Calculated properties

MgGeO2 (Pnma)
functional: r²SCAN
volume of the unit cell: 214.0 Å³
number of atoms in the cell: 16
volume per atom: 13.37 Å³

ordered Hf2In0.5Ga0.5N (Pmmn, #59)
functional: r²SCAN
conventional cell volume (16 atoms): 257.3 Å³

HgTaSe2 (P-6m2, #187)
functional: r²SCAN+rVV10
cell volume (4 atoms): 100.9 Å³
volume per atom: 25.22 Å³

M'-type yttrium tantalate
functional: GGA-PBEsol
conventional cell volume (12 atoms): 145.0 Å³
volume per atom: 12.09 Å³

GeSi3O8 (C2/m, #12)
functional: rigid-ion Morse (force field)
unit cell volume: 206.7 Å³
number of formula units Z: 2
volume per atom: 8.611 Å³

TiRhAl (P63/mmc, #194)
functional: GGA-PBEsol
unit cell volume: 86.54 Å³
number of formula units Z: 2
volume per atom: 14.42 Å³

LaPbAlNbO6 (F-43m, #216)
functional: LDA
cell volume V (Z = 4): 465.2 Å³
volume per atom: 11.63 Å³

Ir2Al3 (I4/mmm)
functional: GGA-PBEsol
conventional cell volume: 138.5 Å³
number of formula units Z: 2

YSc2Ge (P21/c, #14)
functional: r²SCAN
cell volume V (Z = 20): 1894 Å³

In6GaP3Sb4 (Cm, #8)
functional: r²SCAN
unit cell volume (Z = 2): 835.7 Å³

Ba6Sr3Zn (P21/m, #11)
functional: r²SCAN
unit cell volume (Z = 2): 1146 Å³
volume per atom: 57.29 Å³

body-centered cubic tantalum
functional: r²SCAN
conventional cell volume: 36.20 Å³
number of atoms in the cell: 2
volume per atom: 18.10 Å³

MgGeN2 (P-6)
functional: r²SCAN
cell volume (Z = 3): 169.0 Å³

tetragonal barium titanate (P4mm, #99)
functional: GGA-PBE
volume of the unit cell: 66.75 Å³
number of formula units Z: 1

ordered MoS1.5Se0.5 (P3m1, #156)
functional: GFN1-xTB (tight binding)
remark: doubtful: it relaxed to a cell whose proportions differ from the given one's by over 8%
volume of the conventional unit cell (6 atoms): 110.7 Å³

Sr3ZrTi2O9 (P4/mmm, #123)
functional: PBE+U
volume of the unit cell: 197.5 Å³
number of atoms in the cell: 15

ordered Cs0.5Rb0.5Ag3Te2 (C2/m, #12)
functional: GGA-PBEsol
unit-cell volume: 853.9 Å³
number of atoms in the cell: 24
volume per atom: 35.58 Å³

defect chalcopyrite zinc aluminum telluride
functional: r²SCAN+rVV10
unit-cell volume (Z = 2): 428.1 Å³
volume per atom: 30.58 Å³

BaMg2Pb2 (I4/mmm)
functional: r²SCAN
volume of the conventional unit cell: 311.5 Å³
number of formula units Z: 2
volume per atom: 31.15 Å³

MoSSe (P-3m1)
functional: r²SCAN+rVV10
unit-cell volume: 117.2 Å³
number of atoms in the cell: 6

Ca6Cu2Sn7 (C2/m, #12)
functional: r²SCAN
conventional cell volume (Z = 2): 799.5 Å³

BaMgAg (I4/mmm, #139)
functional: GGA-PBEsol
unit cell volume (12 atoms): 361.9 Å³
volume per atom: 30.16 Å³

Cu3AgO4 (Pmmm, #47)
functional: MACE-MPA-0 (machine-learned potential)
unit-cell volume: 96.01 Å³
number of atoms in the cell: 8

PtSc6S4 (Cmcm, #63)
functional: r²SCAN
volume of the unit cell (Z = 4): 822.8 Å³